crystal & space group & system & observed & functional & remark & result \\
\hline
GaNi$_{12}$Si$_6$ & R$\bar{3}$m, No. 166 & - & - & GGA-PBE & - & density 6.55 g/cm³; energy above competing phases 191 meV/atom; cohesive energy 4.92 eV/atom; states at Fermi level 0.33 per eV per atom \\
N$_3$Ta$_2$V & P$\bar{6}$m2, No. 187 & - & - & PET-MAD-S 1.6 (machine-learned potential) & - & lowest optical phonon at the zone centre (negative if imaginary) 123.5 cm⁻¹ \\
Na2MgGeS4 & Pc & - & - & r2SCAN+rVV10 & - & bulk modulus 27 GPa \\
B$_2$Co$_2$ReV & Pmn2$_1$, No. 31 & - & - & r2SCAN meta-GGA & - & share of sunlight that a flat surface absorbs 37 %; plasmonic quality −ε1/ε2 at 450 nm 0.10; reflectance at 450 nm 57 %; contrast of the reflectance between polarisations at 450 nm 10 points \\
SrPb & P4/mmm & - & - & GGA-PBEsol & - & density of states within about 0.4 eV of the Fermi level 0.438 states/eV per atom; shear modulus (Hill average) 20.52 GPa; Young's modulus (Hill average) 50.97 GPa; highest zone-centre vibration of the computed cell 137.7 cm⁻¹; Poisson's ratio (Hill average) 0.242; longitudinal speed of sound in a polycrystal 2.834 km/s \\
ScGaN2 & P3m1 & -2% biaxial strain in the (0001) plane & - & GGA-PBE & doubtful & hole mass (harmonic mean over directions) 7.620 m_e \\
cubic Y2O3 & Ia-3 & - & formation enthalpy = -1905.3 kJ/mol (298 K) & r2SCAN meta-GGA & - & energy of formation -3.9 eV/atom \\
Ga$_4$Mn$_6$Pt$_9$ & P4/mmm, No. 123 & - & - & r2SCAN meta-GGA & - & largest atomic moment 4.06 μB; magnetisation 0.00 T; size of the spin polarisation at Fermi level 0.0 %; lead of parallel spins over the best other order -145.6 meV per magnetic atom \\
BrClHf & R$\bar{3}$m, No. 166 & - & - & HSE06+D3 & - & calculated least direct gap 2.15 eV; density 7.57 g/cm³; energy above competing phases 24 meV/atom \\
AgScSn & P$\bar{6}$2m, No. 189 & - & - & r2SCAN meta-GGA & - & shear modulus 42 GPa; Young's modulus 108 GPa \\
bismuth sulfide (Bi$_2$S$_3$) & - & two-dimensional (2D) nanosheet, two layers, turned 180°, S over Bi & - & PBEsol+D3(BJ) & - & binding energy of the two layers 0.627 J/m² \\
sodium tetrabromoaluminate (NaAlBr$_4$) & I$\bar{4}$2m, No. 121 & - & - & r2SCAN+rVV10 & - & volume 32 Å³/atom \\